{"formula": "Cu", "sg": "Fm-3m", "xc": "PBE", "unit-cell volume [Å³]": 47.63, "number of atoms in the cell": 4}